DFT results

Formula & Space group & Case & Method & Remark & Result & experimental value \\
\hline
Ti$_4$N$_3$SO & Cm & +0.8% isotropic strain within the (001) plane & PBEsol+DMFT & - & Sommerfeld coefficient γ 11.646 mJ/(mol K²) & - \\
Zr$_3$Nb$_3$Ir$_2$ & Pmm2 & - & PBEsol+DMFT & - & Sommerfeld coefficient γ 14.088 mJ/(mol K²) & - \\
Li$_3$NiH$_6$ & C2/m & - & PBEsol+DMFT & - & Sommerfeld coefficient γ 4.56 mJ/(mol K²) & - \\
Fe$_4$Pt$_5$Al & P4/mmm & - & r2SCAN & - & energy above the hull (EAH) 11 meV atom⁻¹; E$_{coh}$ 5.55 eV atom⁻¹; DOS at the Fermi level 0.50 per eV per atom; bare Sommerfeld coefficient 11.7 mJ/(mol K²); D$_{calc}$ 14.55 g cm⁻³; energy of formation including the spin-orbit interaction -0.465 eV atom⁻¹ & - \\
HoCuIn & P-62m & - & r2SCAN & - & energy above the hull (EAH) 0.0 meV atom⁻¹; DOS at the Fermi level 0.35 per eV per atom; bare Sommerfeld coefficient 2.52 mJ/(mol K²); D$_{calc}$ 9.28 g cm⁻³ & - \\
LaY$_7$O$_{12}$ & I2$_1$2$_1$2$_1$ & - & r2SCAN & - & phonon entropy S$_{ph}$(50 K) 20 J/(mol K); phonon entropy S$_{ph}$(100 K) 90 J/(mol K); phonon entropy S$_{ph}$(200 K) 262 J/(mol K); phonon entropy S$_{ph}$(298 K) 410 J/(mol K); phonon entropy S$_{ph}$(600 K) 722 J/(mol K); phonon entropy S$_{ph}$(1000 K) 968 J/(mol K) & - \\
Ag$_2$MoO$_4$ & Fd$\bar{3}$m & - & a learned potential, harmonic, on a structure that the potential relaxed and DFT didn't & - & first phononic band gap edge ratio from a machine-learned interatomic potential (upper/lower, 1 when there is no gap) 1.42; ZPE (MLIP) 54.0 meV atom⁻¹; MLIP vibrational entropy S$_{vib}$ at 298 K 217.0 J/(mol K) & standard entropy 213 J/(mol K) (298 K) \\
Zr$_3$Co$_2$RhGa$_3$ & P$\bar{6}$2m & - & r2SCAN & - & energy above the hull (EAH) 7 meV atom⁻¹; E$_{coh}$ 5.14 eV atom⁻¹; DOS at the Fermi level 0.61 per eV per atom; bare Sommerfeld coefficient 12.96 mJ/(mol K²); D$_{calc}$ 8.11 g cm⁻³ & - \\
La$_3$BeInS$_7$ & P6$_3$ & - & r2SCAN & - & phonon entropy S$_{ph}$(50 K) 42 J/(mol K); phonon entropy S$_{ph}$(100 K) 125 J/(mol K); phonon entropy S$_{ph}$(200 K) 270 J/(mol K); phonon entropy S$_{ph}$(298 K) 374 J/(mol K); phonon entropy S$_{ph}$(600 K) 572 J/(mol K); phonon entropy S$_{ph}$(1000 K) 724 J/(mol K) & - \\
Li$_3$LaY$_2$Se$_6$ & C2/m & - & r2SCAN & - & phonon entropy S$_{ph}$(50 K) 53 J/(mol K); phonon entropy S$_{ph}$(100 K) 166 J/(mol K); phonon entropy S$_{ph}$(200 K) 337 J/(mol K); phonon entropy S$_{ph}$(298 K) 449 J/(mol K); phonon entropy S$_{ph}$(600 K) 654 J/(mol K); phonon entropy S$_{ph}$(1000 K) 805 J/(mol K) & - \\
a-Ta$_{0.5}$La$_{0.25}$Nb$_{0.25}$O$_{2.25}$ & - & - & r2SCAN+rVV10 & a learned potential made the glass & vibrational entropy at 300 K 2.57 k_B per atom; vibrational zero-point energy 67.9 meV atom⁻¹ & - \\
TiNb$_2$Mn$_3$(1 1 0) & P4/mmm & film thickness 4.2 Å & PBEsol+DMFT & - & Sommerfeld coefficient γ 57.594 mJ/(mol K²) & - \\
HfNiC2 & P4/nmm & - & PBEsol+DMFT & - & Sommerfeld coefficient γ 2.548 mJ/(mol K²) & - \\
ordered CoAl$_{0.75}$Ga$_{0.25}$ & P4/mmm & P = 10 GPa & PBEsol+DMFT & - & Sommerfeld coefficient γ 2.312 mJ/(mol K²) & - \\
BaY2Se4 & Pnma & - & r2SCAN+rVV10 & - & C$_V$ at 50 K 69.3 J/(mol K); C$_V$ at 100 K 130.2 J/(mol K); C$_V$ at 200 K 161.0 J/(mol K); C$_V$ at 298 K 168.7 J/(mol K); C$_V$ at 600 K 172.9 J/(mol K); C$_V$ at 1000 K 174.3 J/(mol K) & - \\
GaO & Imm2 & - & r2SCAN & - & C$_V$ at 50 K 6.6 J/(mol K); C$_V$ at 100 K 17.6 J/(mol K); C$_V$ at 200 K 31.4 J/(mol K); C$_V$ at 298 K 38.8 J/(mol K); C$_V$ at 600 K 46.4 J/(mol K); C$_V$ at 1000 K 48.6 J/(mol K) & - \\